DFT results

| Formula | Space group | Method | Result |
|---|---|---|---|
| InGa4P2Bi3 | I-4m2 | DFT-r2SCAN | volume of the unit cell 561.1 Å³; number of formula units Z 2 |
| FeZr<sub>6</sub>N<sub>4</sub> | Cmcm | DFT-r2SCAN | volume of the unit cell 614.2 Å³; number of atoms in the cell 44 |
| B-V2O5 | C2/c | CHGNet 0.3.0 (machine-learned potential) | volume of the unit cell (Z = 4) 300.6 Å³ |
| AlNb<sub>2</sub>C | Cm | r2SCAN+SOC | volume of the unit cell (Z = 2) 116.4 Å³ |
| Ni<sub>6</sub>Ru<sub>2</sub>Al<sub>7</sub>Si<sub>2</sub> | P-3m1 | DFT-r2SCAN | volume of the unit cell 212.5 Å³; number of atoms in the cell 17 |
| TlYSn<sub>2</sub>O<sub>6</sub> | I-42m | MACE-MPA-0 (machine-learned potential) | volume of the unit cell (Z = 2) 273.0 Å³; volume per atom 13.65 Å³ |
| Pd2Cu3 | C2/m | DFT-PBEsol | volume of the unit cell 127.3 Å³; number of formula units Z 2; volume per atom 12.73 Å³ |
| famatinite Cu<sub>3</sub>SbS<sub>4</sub> | - | MACE-MPA-0 (machine-learned potential) | volume of the unit cell (16 atoms) 319.0 Å³ |